Simulation summary

Compound & Space group & Theory & Result \\
\hline
triclinic C$_{12}$H$_{14}$CoN$_4$O$_6$ & P$\bar{1}$ & r2SCAN+rVV10 & n-type DOS effective mass 1.7 mₑ; CB effective density of states at room temperature 5.7e+19 per cm³; energy offset of the next same-spin conduction band 0.12 eV; separation between E$_c$↑ and E$_c$↓ 0.01 eV; hole DOS effective mass 14 mₑ; effective density of states in the valence band at room temperature 1.3e+21 per cm³ \\
trigonal CsRb$_2$Bi$_2$Br$_9$ (cesium rubidium bismuth bromide) & P$\bar{3}$m1 & r2SCAN+rVV10 & n-type DOS effective mass 0.42 mₑ; CB effective density of states at room temperature 6.8e+18 per cm³; energy separation to the next conduction band 0.47 eV; hole eff. mass 1.2 mₑ; hole DOS effective mass 3.0 mₑ; effective density of states in the valence band at room temperature 1.3e+20 per cm³ \\
cubic Bi$_2$MgSe$_4$ (bismuth magnesium selenide) & Fd$\bar{3}$m & r2SCAN+rVV10 & n-type DOS effective mass 0.46 mₑ; CB effective density of states at room temperature 7.7e+18 per cm³; energy separation to the next conduction band 0.19 eV; hole eff. mass 0.74 mₑ; hole DOS effective mass 3.3 mₑ; effective density of states in the valence band at room temperature 1.5e+20 per cm³ \\
monoclinic LiCa$_2$BiSe$_4$ (lithium calcium bismuth selenide) & P2/m & r2SCAN+rVV10 & n-type DOS effective mass 0.43 mₑ; CB effective density of states at room temperature 7.1e+18 per cm³; energy separation to the next conduction band 0.62 eV; hole eff. mass 0.90 mₑ; hole DOS effective mass 2.5 mₑ; effective density of states in the valence band at room temperature 9.7e+19 per cm³ \\
orthorhombic La$_2$GeO$_2$S$_3$ & Pnma & r²SCAN & n-type DOS effective mass 3.1 mₑ; CB effective density of states at room temperature 1.4e+20 per cm³; energy separation to the next conduction band 0.00 eV; hole eff. mass 1.2 mₑ; hole DOS effective mass 1.7 mₑ; effective density of states in the valence band at room temperature 5.3e+19 per cm³ \\
orthorhombic Na$_2$CaMoF$_8$ (sodium calcium molybdenum fluoride) & Pmmm & r2SCAN+U & n-type DOS effective mass 3.7 mₑ; CB effective density of states at room temperature 1.8e+20 per cm³; energy offset of the next same-spin conduction band 1.39 eV; separation between E$_c$↑ and E$_c$↓ 0.93 eV; hole eff. mass 6.9 mₑ; hole DOS effective mass 4.6 mₑ \\
tetragonal Zn$_2$PAt & I$\bar{4}$2d & r2SCAN+rVV10 & n-type DOS effective mass 0.12 mₑ; CB effective density of states at room temperature 1.1e+18 per cm³; energy separation to the next conduction band 0.36 eV; hole eff. mass 0.56 mₑ; hole DOS effective mass 1.2 mₑ; effective density of states in the valence band at room temperature 3.2e+19 per cm³ \\
monoclinic MoBiO$_4$Br & C2/m & r²SCAN & n-type DOS effective mass 2.3 mₑ; CB effective density of states at room temperature 8.7e+19 per cm³; energy separation to the next conduction band 0.36 eV; hole eff. mass 1.8 mₑ; hole DOS effective mass 8.0 mₑ; effective density of states in the valence band at room temperature 5.7e+20 per cm³ \\